According to r2SCAN+rVV10, a-(HfO2)0.565(WO3)0.305(La2O3)0.13 (remark: a learned potential made the glass) has a S_vib(300 K) of 2.62 k_B per atom and a zero-point energy per atom of 67.1 meV per atom.
At the r2SCAN+rVV10 level, a-Sn6Se94 (at.%) (remark: a learned potential made the glass) shows a S_vib(300 K) of 5.40 k_B per atom and a zero-point energy per atom of 23.9 meV per atom.
According to r2SCAN+rVV10, amorphous Hf77Ti13Si10 oxide (remark: a learned potential made the glass) has a S_vib(300 K) of 2.32 k_B per atom and a zero-point energy per atom of 72.2 meV per atom.
According to r2SCAN+rVV10, a-(HfO2)0.667(Nb2O5)0.247(Ta2O5)0.087 (remark: a learned potential made the glass) has a S_vib(300 K) of 2.41 k_B per atom and a zero-point energy per atom of 70.3 meV per atom.
According to r2SCAN+rVV10, a-ZnO–In2O3–SnO2 (55.8 mol% ZnO, 21.2 mol% In2O3, 23 mol% SnO2) (remark: a learned potential made the glass) has a S_vib(300 K) of 2.68 k_B per atom and a zero-point energy per atom of 60.7 meV per atom.
At the r2SCAN+rVV10 level, a-As11Sb10Se79 (at.%) (remark: a learned potential made the glass) shows a S_vib(300 K) of 5.30 k_B per atom and a zero-point energy per atom of 24.0 meV per atom.
At the r2SCAN+rVV10 level, a-(SiO2)0.617(Al2O3)0.13(La2O3)0.105(SrO)0.148 (remark: a learned potential made the glass) shows a S_vib(300 K) of 2.07 k_B per atom and a zero-point energy per atom of 88.1 meV per atom.
At the DFT-r2SCAN level, amorphous Fe63Co13Ti10B14 alloy (at.%) (remark: a learned potential made the glass) shows a S_vib(300 K) of 3.20 k_B per atom and a zero-point energy per atom of 44.5 meV per atom.
According to r2SCAN+rVV10, amorphous Si91Sr9 oxynitride with 60% N (remark: a learned potential made the glass) has a S_vib(300 K) of 1.49 k_B per atom and a zero-point energy per atom of 105 meV per atom.
According to r2SCAN+rVV10, a-(B2O3)0.286(SiO2)0.544(Al2O3)0.075(ZnO)0.095 (remark: a learned potential made the glass) has a S_vib(300 K) of 1.73 k_B per atom and a zero-point energy per atom of 111 meV per atom.
At the r2SCAN+rVV10 level, a-Sb50Se50 (remark: a learned potential made the glass) shows a S_vib(300 K) of 5.52 k_B per atom and a zero-point energy per atom of 20.9 meV per atom.
At the r2SCAN+rVV10 level, a-(HfO2)0.846(La2O3)0.099(BaO)0.055 (remark: a learned potential made the glass) shows a S_vib(300 K) of 2.65 k_B per atom and a zero-point energy per atom of 63.2 meV per atom.
According to r2SCAN+rVV10, a-(SiO2)0.658(Al2O3)0.215(P2O5)0.128 (remark: a learned potential made the glass) has a S_vib(300 K) of 1.73 k_B per atom and a zero-point energy per atom of 102 meV per atom.
At the r2SCAN+rVV10 level, a-(ZnO)0.76(HfO2)0.24 (remark: a learned potential made the glass) shows a S_vib(300 K) of 2.81 k_B per atom and a zero-point energy per atom of 59.4 meV per atom.
At the DFT-r2SCAN level, amorphous Co55Cr22B23 alloy (at.%) (remark: a learned potential made the glass) shows a S_vib(300 K) of 2.90 k_B per atom and a zero-point energy per atom of 51.0 meV per atom.
At the DFT-r2SCAN level, amorphous Ti58Mo24W6Si12 alloy (at.%) (remark: a learned potential made the glass) shows a S_vib(300 K) of 3.64 k_B per atom and a zero-point energy per atom of 36.9 meV per atom.